Cd5SSe3Te (R3m) was studied in r²SCAN (remark: doubtful), where its lattice thermal conductivity along the c axis at 300 K equals 4.198 W/(m K).